First-principles data

Compound & Space group & Functional & Remark & Net moment [μB/formula unit] \\
\hline
cubic calcium nickel oxide CaNiO$_2$ & Fd$\bar{3}$m & r2SCAN+U & - & 2.0 \\
rhombohedral manganese platinum chloride MnPtCl$_6$ & R$\bar{3}$ & r²SCAN & - & 0.00 \\
Cs2Mg15H32 & C2/m & r2SCAN+rVV10 & - & 0.00 \\
cubic intermetallic MoZn$_3$ & Pm$\bar{3}$m & r²SCAN & - & 0.00 \\
tetragonal platinum boride Pt$_2$B & P4$_2$/mnm & HSE & - & 0.00 \\
BiRu3O9 & R-3 & HSE06+D3 & - & 0.00 \\
tetragonal Sn$_3$GeO$_8$ & P$\bar{4}$2$_1$m & r²SCAN & - & 0.00 \\
orthorhombic nickel oxide NiO$_2$ & Pnnm & r2SCAN+U+rVV10 & - & 0.00 \\
Ni2FeO4 & Fd-3m & r²SCAN & - & 2.00 \\
cubic Sc$_7$C$_2$O$_6$ & Fm$\bar{3}$m & r²SCAN & - & 0.00 \\
NiTa2O6 & P42/mnm & RPBE & in its own antiferromagnetic order & 0.00 \\
monoclinic strontium cobalt titanium oxide Sr$_3$Co$_2$TiO$_9$ & C2 & r2SCAN+U & - & 6.06 \\
Ti8C5 & R-3m & r²SCAN & - & 0.00 \\
KI & Pm-3m & r²SCAN & - & 0.00 \\
kutnohorite CaMnC$_2$O$_6$ & - & LDA+U & other calculations of this phase find no net moment & 5.0 \\
cubic intermetallic Sc$_4$Fe$_3$Ru & Im$\bar{3}$m & GGA-PBEsol & another spin order may be lower & 2.63 \\
orthorhombic GdSeI & Pmmn & r2SCAN+rVV10 & - & 0.00 \\
tetragonal intermetallic ScRu$_2$Co & P4/mmm & r²SCAN & another spin order may be lower & 2.16 \\
orthorhombic Ba$_2$GeP & Pnma & r2SCAN+rVV10 & - & 0.00 \\
kyanite (Al$_2$SiO$_5$) & P$\bar{1}$ & r²SCAN & - & 0.00 \\
NbI2Br2 & C2/m & r2SCAN+rVV10 & - & 0.00 \\
monoclinic scandium copper silicide Sc$_2$CuSi & P2$_1$/m & r2SCAN+rVV10 & - & 0.8 \\
stannite-type Cu$_2$MnSnS$_4$ & - & r2SCAN+U & - & 0.00 \\
orthorhombic Li$_2$PO$_2$N & Cmc2$_1$ & r²SCAN & - & 0.00 \\
monoclinic intermetallic Mn$_3$PtNi$_4$ & C2/m & GGA-PBEsol & another spin order may be lower & 12.31 \\
CoRu3 & P63/mmc & revTPSS & - & 0.00 \\
orthorhombic cesium sulfide Cs$_2$S$_2$ & Immm & r2SCAN+rVV10 & - & 0.00 \\
orthorhombic intermetallic HfBi & Cmcm & rev-vdW-DF2 & - & 0.00 \\
monoclinic BaSbSe$_2$F & P2$_1$ & r2SCAN+rVV10 & - & 0.00 \\
tetragonal intermetallic RhCo$_2$Ni$_2$Al$_5$ & P4/mmm & HSE & another spin order may be lower & 1.99 \\
monoclinic lutetium gadolinium oxide LuGdO$_4$ & Cm & HSE & other calculations of this phase find no net moment & 7.00 \\
triclinic NSO$_3$F$_3$ & P1 & r2SCAN+D4 & - & 0.00 \\